{"compound": "cubic ordered In0.5Ga0.5N", "space_group": "F-43m", "method": "PET-MAD-S 1.6 (machine-learned potential)", "unit cell volume (64 atoms) [Å³]": 861.4}
{"compound": "monoclinic Cl4RbSTa", "space_group": "C2", "method": "PBEsol", "unit cell volume [Å³]": 386.2, "number of atoms in the cell": 14}
{"compound": "monoclinic Mg2O3Zn", "space_group": "P2/m", "method": "SevenNet-l3i5+D3(BJ) (machine-learned potential)", "unit cell volume (Z = 2) [Å³]": 114.5, "volume per atom [Å³]": 9.541}
{"compound": "AgAsS", "space_group": "Pnma", "method": "r2SCAN", "unit cell volume (12 atoms) [Å³]": 281.1}
{"compound": "Sn2GeSi9", "space_group": "P3m1", "method": "PBEsol", "unit cell volume [Å³]": 267.3, "number of formula units Z": 1}
{"compound": "monoclinic O5SiSrTi", "space_group": "C2/c", "method": "r2SCAN", "unit cell volume [Å³]": 389.4, "number of formula units Z": 4, "volume per atom [Å³]": 12.17}
{"compound": "tetragonal O2Sc", "space_group": "P4_2/mnm", "method": "r2SCAN+rVV10", "unit cell volume [Å³]": 75.11, "number of atoms in the cell": 6, "volume per atom [Å³]": 12.52}
{"compound": "hexagonal OSc", "space_group": "P6_3/mmc", "method": "PBEsol", "unit cell volume [Å³]": 43.24, "number of formula units Z": 2}
{"compound": "orthorhombic tridymite (O2Si)", "space_group": "C222_1", "method": "MACE-MPA-0 (machine-learned potential)", "unit cell volume (Z = 8) [Å³]": 379.2}
{"compound": "Ta3C2", "space_group": "Cmcm", "method": "HSE06", "unit cell volume [Å³]": 247.4, "number of formula units Z": 4}
{"compound": "cubic Al3C3La", "space_group": "Pm-3n", "method": "r2SCAN", "unit cell volume (14 atoms) [Å³]": 185.8}
{"compound": "tetragonal CaGeMg", "space_group": "P4/nmm", "method": "r2SCAN+rVV10", "unit cell volume [Å³]": 140.3, "number of formula units Z": 2}
{"compound": "cubic BiInNi", "space_group": "F-43m", "method": "HSE06", "unit cell volume [Å³]": 258.3, "number of atoms in the cell": 12}
{"compound": "InGa2Sb3", "space_group": "I-4m2", "method": "PET-OMat-S (machine-learned potential)", "unit cell volume [Å³]": 385.7, "number of atoms in the cell": 12, "volume per atom [Å³]": 32.14}
{"compound": "L12 PdCu3", "space_group": "Pm-3m", "method": "rVV10", "unit cell volume (Z = 1) [Å³]": 52.48}
{"compound": "grattarolaite (Fe3O7P)", "space_group": "R3m", "method": "r2SCAN", "remark": "not the ground state", "unit cell volume (hexagonal axes) [Å³]": 386.8, "number of formula units Z": 3}